- LaBi2Cu2O4Te2 (I4/mmm): r2SCAN+rVV10 energy above the ground-state hull 0.0 meV/atom, cohesive energy E_c 4.57 eV/atom, density of states at the Fermi energy 0.18 per eV per atom, bare electronic specific heat coefficient γ 4.7 mJ/(mol K²), mass per unit volume 7.99 g/cm³, spin-orbit-corrected formation energy per atom -1.404 eV/atom
- MgFeZn (Imma): r2SCAN energy above the ground-state hull 94 meV/atom, cohesive energy E_c 2.60 eV/atom, density of states at the Fermi energy 0.47 per eV per atom, bare electronic specific heat coefficient γ 3.30 mJ/(mol K²), mass per unit volume 5.24 g/cm³
- monoclinic Mg3SeS2 (Cc): r2SCAN heat capacity C_v at 50 K 29.4 J/(mol K), heat capacity C_v at 100 K 70.2 J/(mol K), heat capacity C_v at 200 K 117.0 J/(mol K), heat capacity C_v at 298 K 133.2 J/(mol K), heat capacity C_v at 600 K 145.2 J/(mol K), heat capacity C_v at 1000 K 148.2 J/(mol K)
- orthorhombic Sr2Pd2Si (strontium palladium silicide) (Fdd2): r2SCAN energy above the ground-state hull 0.0 meV/atom, cohesive energy E_c 4.04 eV/atom, density of states at the Fermi energy 0.12 per eV per atom, bare electronic specific heat coefficient γ 1.40 mJ/(mol K²), mass per unit volume 5.88 g/cm³
- orthorhombic WVSe4 (tungsten vanadium selenide) (Cmm2), with the lattice vectors of WMoSe4: PBEsol+DMFT coefficient of the T-linear term in the electronic heat capacity 9.480 mJ/(mol K²)
- tetragonal La-Au-Ga-Al compound LaAu2GaAl (P4/nmm): r2SCAN energy above the ground-state hull 0.0 meV/atom, cohesive energy E_c 4.25 eV/atom, density of states at the Fermi energy 0.53 per eV per atom, bare electronic specific heat coefficient γ 6.25 mJ/(mol K²), mass per unit volume 10.05 g/cm³, spin-orbit-corrected formation energy per atom -0.833 eV/atom
- orthorhombic K3TlTe4 (potassium thallium telluride) (Immm): r2SCAN+rVV10 energy above the ground-state hull 103 meV/atom, cohesive energy E_c 2.63 eV/atom, density of states at the Fermi energy 0.10 per eV per atom, bare electronic specific heat coefficient γ 1.76 mJ/(mol K²), mass per unit volume 4.13 g/cm³, spin-orbit-corrected formation energy per atom -0.726 eV/atom
- Sr2AlSnSe5 (Cmc21): r2SCAN+rVV10 energy above the ground-state hull 40 meV/atom, cohesive energy E_c 4.19 eV/atom, density of states at the Fermi energy 0.28 per eV per atom, bare electronic specific heat coefficient γ 5.85 mJ/(mol K²), mass per unit volume 4.97 g/cm³, spin-orbit-corrected formation energy per atom -1.451 eV/atom
- hexagonal ScInO3 (scandium indium oxide) (P6_3/mmc): r2SCAN heat capacity C_v at 50 K 13.0 J/(mol K), heat capacity C_v at 100 K 38.0 J/(mol K), heat capacity C_v at 200 K 77.5 J/(mol K), heat capacity C_v at 298 K 97.5 J/(mol K), heat capacity C_v at 600 K 116.5 J/(mol K), heat capacity C_v at 1000 K 121.5 J/(mol K)
- rhombohedral La2SiTe (R-3m): r2SCAN+rVV10 energy above the ground-state hull 28 meV/atom, cohesive energy E_c 5.30 eV/atom, density of states at the Fermi energy 0.10 per eV per atom, bare electronic specific heat coefficient γ 0.96 mJ/(mol K²), mass per unit volume 5.55 g/cm³, spin-orbit-corrected formation energy per atom -1.359 eV/atom
- orthorhombic CaIn2S4 (calcium indium sulfide) (Cccm): r2SCAN heat capacity C_v at 50 K 51.8 J/(mol K), heat capacity C_v at 100 K 102.9 J/(mol K), heat capacity C_v at 200 K 147.0 J/(mol K), heat capacity C_v at 298 K 161.0 J/(mol K), heat capacity C_v at 600 K 170.8 J/(mol K), heat capacity C_v at 1000 K 173.6 J/(mol K)
- hexagonal TaV2N3 (tantalum vanadium nitride) (P6_3mc): PBEsol+DMFT coefficient of the T-linear term in the electronic heat capacity 9.462 mJ/(mol K²)
- monoclinic Y2Mn4Al3C3 (yttrium manganese aluminum carbide) (C2/c): r2SCAN energy above the ground-state hull 17 meV/atom, cohesive energy E_c 4.92 eV/atom, density of states at the Fermi energy 0.49 per eV per atom, bare electronic specific heat coefficient γ 13.7 mJ/(mol K²), mass per unit volume 5.13 g/cm³
- monoclinic Y6C2S (C2/m): r2SCAN energy above the ground-state hull 50 meV/atom, cohesive energy E_c 5.54 eV/atom, density of states at the Fermi energy 0.54 per eV per atom, bare electronic specific heat coefficient γ 11.43 mJ/(mol K²), mass per unit volume 4.51 g/cm³
- trigonal Be7BO7N (P3m1): r2SCAN, harmonic, at constant volume constant-volume heat capacity at 298 K (r2SCAN, harmonic approximation) 192 J/(mol K)
- ZrHg2In (P4/mmm): r2SCAN energy above the ground-state hull 0.0 meV/atom, cohesive energy E_c 2.50 eV/atom, density of states at the Fermi energy 0.35 per eV per atom, bare electronic specific heat coefficient γ 3.28 mJ/(mol K²), mass per unit volume 11.77 g/cm³, spin-orbit-corrected formation energy per atom -0.292 eV/atom